DFT results

Zn₄HfSn₃O₁₂ [P1̄] was studied in MACE-MPA-0 (machine-learned potential), where its volume equals 11 Å³ per atom.

CdS [P63/mmc] was studied in r2SCAN meta-GGA, where its density equals 4.96 g/cm³ and its cohesive energy equals 2.74 eV/atom. As measured, CdS (P63mc) has a density of 4.8 g/cm³ (Ag-activated scintillator) and a cohesive energy of 538 kJ/mol (heats of formation).

Within r2SCAN+rVV10, Ca3AsP [C2/c] is found to have a hole mass (at 18° from [101]) of 0.55 m_e, a hole mass (at 18° from [10−1]) of 1.5 m_e and a hole mass (along b) of 2.0 m_e.

Holes in beta-lead tellurite was studied in r2SCAN with spin–orbit coupling, where its highest power factor over relaxation time (300 K) equals 19 ×10¹⁰ W/(m K² s), its highest power factor over relaxation time (600 K) equals 27 ×10¹⁰ W/(m K² s) and its highest power factor over relaxation time (900 K) equals 28 ×10¹⁰ W/(m K² s).

CoPd₂Pt₅ [I4/mmm] was studied in DFT (PBEsol), where its current weighted mean free path at 300 K equals 3.5 nm and its size of the currents spin polarisation equals 0.0 %.

Within r2SCAN+rVV10, GaSnIBr₄ [C2/m] is found to have a calculated band gap of 3.0 eV.

Within r2SCAN+rVV10, Ba₆As₂PTe [P2₁/c] is found to have a net spin moment (with spin-orbit coupling) of 0.96 μB per formula unit.

The (100) surface of Y2PdSi3 [Fmmm] (ending in half a plane of Y over PdSi3) was studied in r2SCAN meta-GGA, where its surface energy equals 1.8 J/m².

Within r2SCAN+U, Ni₂PdO₄ [Cmmm] (temp. 300 K) is found to have a lattice thermal conductivity within one 100 nm grain (a) of 5.9 W/(m K), a lattice thermal conductivity within one 100 nm grain (b) of 6.1 W/(m K) and a lattice thermal conductivity within one 100 nm grain (c) of 18 W/(m K).

La₆AgIn [I4/mmm] was studied in r2SCAN meta-GGA, where its mean Bader basin volume (La) equals 32.4 Å³, its mean Bader basin volume (Ag) equals 32.8 Å³ and its mean Bader basin volume (In) equals 34.2 Å³.

Within r2SCAN meta-GGA, Co7GeN [F-43m] is found to have a shear modulus of 96 GPa and a Young's modulus of 253 GPa.

Cu2HgSnS4 [I-42m] was studied in r2SCAN meta-GGA, where its mean linear thermal expansion at 300 K equals 9.8 ppm/K, its mean linear thermal expansion from 300 to 1000 K equals 10.6 ppm/K, its fully quasi harmonic thermal expansion at 300 K equals 10.3 ppm/K, its mean Gruneisen parameter at 300 K equals 1.14, its thermal pressure at 300 K equals 2.0 MPa/K and its zero point swelling equals 0.57 % of volume.